Simulation summary

## Ag4Ca3Mg2 in C2/m, no. 12
r2SCAN results
Mg-site V_zz: 2.05 ×10²¹ V/m²
η_Q(Mg): 0.02
Mg quadrupolar coupling constant C_Q (absolute value): 9.88 MHz
highest-frequency Mg NQR line: 2.96 MHz